At the r²SCAN level, OsTiLi2O6 (space group R3, rhombohedral) shows a unit cell volume (hexagonal axes, Z = 3) of 293.7 Å³.

According to r²SCAN+rVV10, TiHf3C2Si2 (space group P3m1, trigonal) has a unit cell volume of 117.9 Å³, a number of formula units Z of 1 and a volume per atom of 14.73 Å³.

According to PBE, GdTl3 (space group Pm-3m) has a unit cell volume of 111.0 Å³ and a number of formula units Z of 1.

At the r²SCAN level, ReTiHf (space group P4/nmm, tetragonal) shows a unit cell volume (6 atoms) of 106.0 Å³.

According to bond-order (force field), Cd3SeTe2 (space group P3m1) has a unit cell volume of 190.5 Å³ and a number of formula units Z of 1.

According to PBE+D3, aluminum nitride (space group P-6m2, hexagonal) has a unit cell volume (Z = 1) of 17.72 Å³ and a volume per atom of 8.862 Å³.

At the r²SCAN+rVV10 level, Tl4In3AlS8 (space group P4/nbm) shows a unit cell volume of 794.9 Å³ and a number of formula units Z of 2.

According to r²SCAN, HgLu2O4 (space group Fd-3m, cubic) has a unit cell volume of 840.0 Å³ and a number of formula units Z of 8.

At the r²SCAN level, In2PAs (space group Cm) shows a unit cell volume of 650.0 Å³, a number of atoms in the cell of 24 and a volume per atom of 27.08 Å³.

According to RPBE, β-brass (CuZn) (space group Pm-3m) has a unit cell volume of 26.78 Å³ and a number of formula units Z of 1.

According to SevenNet-l3i5 (machine-learned potential), SrCuBr4 (space group I4/mcm) has a unit cell volume of 728.0 Å³ and a number of atoms in the cell of 24.

According to r²SCAN+D4, orthorhombic SiS2 (space group Ibam) has a unit cell volume (Z = 4) of 295.3 Å³ and a volume per atom of 24.61 Å³.

According to PET-OMat-S (machine-learned potential), GdSn3 (space group P4/mmm) has a unit cell volume of 106.4 Å³, a number of atoms in the cell of 4 and a volume per atom of 26.59 Å³.

According to PBEsol, Ga2Zn2YSr (space group P-3m1, trigonal) has a unit cell volume of 130.3 Å³ and a number of atoms in the cell of 6.

At the r²SCAN level, rutile SnO2 (space group P42/mnm) shows a unit cell volume (6 atoms) of 72.87 Å³ and a volume per atom of 12.14 Å³.

At the vdW-DF3-opt1 level, GaZnMgAuCa (space group C2, monoclinic) shows a unit cell volume of 201.0 Å³ and a number of formula units Z of 2.

At the SevenNet-0 (machine-learned potential) level, Pb7Si (space group P-4m2) (remark: doubtful: it relaxed to a cell whose proportions differ from the given one's by over 8%) shows a unit cell volume (Z = 1) of 323.4 Å³.

According to rigid-ion Morse (force field), LiNbO3-type zinc metastannate (space group R3c, rhombohedral) has a unit cell volume (hexagonal axes) of 330.9 Å³ and a number of formula units Z of 6.

According to r²SCAN+rVV10, TaZrTe6 (space group Pm, monoclinic) has a unit cell volume of 226.2 Å³ and a number of atoms in the cell of 8.

At the PBE level, PbZrBa2O6 (space group P4/mmm, tetragonal) shows a unit cell volume (10 atoms) of 156.7 Å³ and a volume per atom of 15.67 Å³.

According to PET-OMAD-S (machine-learned potential), TlZnTa4C2 (space group P-6m2, hexagonal) has a unit cell volume (Z = 1) of 118.0 Å³.

At the AM05 level, Sn3AuBa (space group I4mm, tetragonal) shows a unit cell volume (10 atoms) of 277.8 Å³ and a volume per atom of 27.78 Å³.

According to HSE06+D3(BJ), As2OSeS (space group P1) has a unit cell volume (Z = 2) of 202.6 Å³ and a volume per atom of 20.26 Å³.

According to r²SCAN, EuOsRhB2 (space group F222) has a unit cell volume (Z = 8) of 599.2 Å³.